DFT results

With G0W0 from r2SCAN (with r2SCAN's spin-orbit coupling added), we obtain for hexagonal Cs₂W₃Mo₃Se₃S₃ (P6̄, No. 174) a calculated Eg^dir (G0W0+SOC) of 0.44 eV and a calculated offset of the smallest direct gap above the band gap in G0W0 with SOC of 0.00 eV.
Calculations on monoclinic Hg₂BeTe₃ (Cc, No. 9) with G0W0 from r2SCAN (with r2SCAN's spin-orbit coupling added) yield a calculated Eg^dir (G0W0+SOC) of 1.01 eV and a calculated offset of the smallest direct gap above the band gap in G0W0 with SOC of 0.00 eV.
With G0W0 from r2SCAN (with r2SCAN's spin-orbit coupling added), we obtain for monoclinic Mg₂CdTe₃ (Cc, No. 9) a calculated Eg^dir (G0W0+SOC) of 3.02 eV and a calculated offset of the smallest direct gap above the band gap in G0W0 with SOC of 0.00 eV.
With G0W0 from r2SCAN (with r2SCAN's spin-orbit coupling added), we obtain for orthorhombic InAl₂N₃ (Cmc2₁, No. 36) a calculated Eg^dir (G0W0+SOC) of 3.96 eV and a calculated offset of the smallest direct gap above the band gap in G0W0 with SOC of 0.00 eV.
Calculations on trigonal cadmium hydroxide chloride (Cd(OH)Cl) (P3̄m1, No. 164) with G0W0 from r2SCAN (with r2SCAN's spin-orbit coupling added) yield a calculated Eg^dir (G0W0+SOC) of 4.42 eV and a calculated offset of the smallest direct gap above the band gap in G0W0 with SOC of 0.00 eV.
Calculations on rhombohedral Te₄O₉ (R3̄, No. 148) with G0W0 from r2SCAN (with r2SCAN's spin-orbit coupling added) yield a calculated Eg^dir (G0W0+SOC) of 4.30 eV and a calculated offset of the smallest direct gap above the band gap in G0W0 with SOC of 0.14 eV.
With G0W0 from r2SCAN (with r2SCAN's spin-orbit coupling added), we obtain for orthorhombic BiSbS₃ (Pnma, No. 62) a calculated Eg^dir (G0W0+SOC) of 1.66 eV and a calculated offset of the smallest direct gap above the band gap in G0W0 with SOC of 0.00 eV.
Calculations on cubic Sc₃Al₅O₁₂ (Ia3̄d, No. 230) with G0W0 from r2SCAN yield a calculated Eg^dir (G0W0+SOC) of 7.08 eV and a calculated offset of the smallest direct gap above the band gap in G0W0 with SOC of 0.04 eV.
Calculations on orthorhombic cesium metazirconate (Cs₂ZrO₃) (Cmcm, No. 63) with G0W0 from r2SCAN (with r2SCAN's spin-orbit coupling added) yield a calculated Eg^dir (G0W0+SOC) of 6.18 eV and a calculated offset of the smallest direct gap above the band gap in G0W0 with SOC of 0.05 eV.